DFT results

According to r2SCAN, Hf3Fe8In in R3m has a unit cell volume (hexagonal axes) of 519.5 Å³ and a number of atoms in the cell of 36.
At the r2SCAN level, Ag2SeO4 in I-42m, No. 121 shows a unit cell volume of 223.0 Å³, a number of atoms in the cell of 14 and a volume per atom of 15.93 Å³.
At the PBEsol level, HfZr2AuN in P4/mmm, No. 123 shows a unit cell volume of 84.84 Å³ and a number of formula units Z of 1.
At the r2SCAN level, Sc3NiC4 in Immm, No. 71 shows a cell volume V of 177.6 Å³ and a number of formula units Z of 2.
At the r2SCAN level, Hf6CoSn2 in P-62m shows a unit cell volume (9 atoms) of 184.9 Å³ and a volume per atom of 20.54 Å³.
According to r2SCAN+rVV10, Y2Te2S in Fddd has a unit-cell volume of 2487 Å³ and a number of formula units Z of 16.
According to LDA, CsCl-type OsSi has a volume of the conventional unit cell (2 atoms) of 24.84 Å³.
At the HSE06 level, CaAgCu2Ni2 in Imm2, No. 44 shows a unit cell volume of 176.9 Å³ and a number of formula units Z of 2.